r2SCAN+U gives Ga$_2$O$_6$Sr$_3$ (space group R$\bar{3}$c, no. 167) an atomic volume of 16.1 A^3/atom. r2SCAN with HSE06 band edges gives Si-site P ($\mathrm{P_{Si}}$) in moganite (O$_2$Si) (site 8f at 0.17 0.25 0.15, in the growth that favours it most) an E$_{form}$ (E$_F$ at midgap) of 0.21 eV. r2SCAN+rVV10 with HSE06 band edges predicts that a K vacancy defect ($\mathrm{Vac_{K}}$) in Ag$_3$As$_2$K$_3$ (space group R$\bar{3}$m, no. 166) (site 3a at 0 0 0, in the growth that favours it most) has an E$_{form}$ (E$_F$ at midgap) of 0.70 eV. PBEsol gives Bi$_3$Ga$_4$N (space group Pm$\bar{3}$m, no. 221) a lowest Γ-point phonon frequency excluding acoustic modes (imaginary reported as negative) of -279.8 cm^-1. r²SCAN predicts that B$_7$IrSc$_3$ (space group Cmcm, no. 63) has an incompressibility of 208 GPa. PBEsol+DMFT at 600 K with a fixed double counting gives Nb5S4 (space group I4/m) a percentage of magnetic-ion-derived states at the poorer edge of the DMFT gap E$_g$, reported as 0 if E$_g$ is zero or set by a wide band of 0.00 %. PET-MAD-S 1.6 (machine-learned potential) gives AuGe$_2$Zr (space group P4/mmm, no. 123) a lowest Γ-point phonon frequency excluding acoustic modes (imaginary reported as negative) of 72.29 cm^-1. r²SCAN gives Er$_2$O$_4$SeSi (space group Pbcm, no. 57) (at 300 K) a frequency at 50% cumulative lattice thermal conductivity of 54 cm^-1 and a frequency at 90% cumulative lattice thermal conductivity of 269 cm^-1. r2SCAN+rVV10 predicts that ordered BI$_2$Br (space group Pm, no. 6) has a CBM effective mass of 2.50 mₑ. r2SCAN with HSE06 band edges predicts that Zr-site Bi ($\mathrm{Bi_{Zr}}$) in monoclinic O$_2$Zr (space group P2$_1$/c, no. 14) (remark: further charges may be stable) has a charge-state transition level (+1/-1) referenced to the VBM of 1.97 eV and a charge-state transition level (+1/-1) under the CBM of 3.24 eV. r2SCAN+SOC predicts that Cs5Nb2S4Cl9 (space group Immm) has an intrinsic a-axis conductivity per unit relaxation time (σ$_a$/τ) at T = 900 K of 0.00023 ×10¹⁸ per Ω m s, an intrinsic electrical conductivity in the b direction divided by the relaxation time at 900 K of 6.1e-07 ×10¹⁸ per Ω m s and an intrinsic c-axis conductivity per unit relaxation time (σ$_c$/τ) at T = 900 K of 9.1e-07 ×10¹⁸ per Ω m s. r2SCAN+rVV10 gives orthorhombic Nb$_3$B$_4$ (011) on top of rhombohedral CdCN$_2$ (01$\bar{1}$2) a minimum interfacial distance of 2.17 angstrom and an interfacial dipole of 0.46 eV. r2SCAN+U gives Bi$_2$FeMnO$_6$ (space group P1, no. 1) an elastic constant C$_{44}$ of 66.3 GPa, an elastic constant C$_{55}$ of 59.2 GPa, an elastic constant C$_{66}$ of 54.9 GPa, an elastic constant C$_{14}$ of -23.8 GPa, an elastic constant C$_{15}$ of -4.7 GPa and an elastic constant C$_{16}$ of 14.1 GPa. HSE06 predicts that AsPSb$_2$Ta$_4$ (space group P$\bar{3}$m1, no. 164) has a density of electronic states g(E) within roughly 0.2 eV on either side of the Fermi level of 0.332 states/eV per atom. HSE06+BSE gives ZrPtSSe3 (space group Cm) an E$_{opt}$ (first bright exciton) of 1.539 eV. r2SCAN+U predicts that FeAl2(PO4)3 (space group P1) has a calculated energy band gap of 3.43 eV.